First-principles data

ZrTiNb2Mn8 (P3m1) was studied in HISS, where its calculated energy band gap equals 0.00 eV.